DFT results

Sr2Sc2CuAgTe6 (Amm2); PET-OMAD-S (machine-learned potential); volume of the unit cell (Z = 2): 656.2 Å³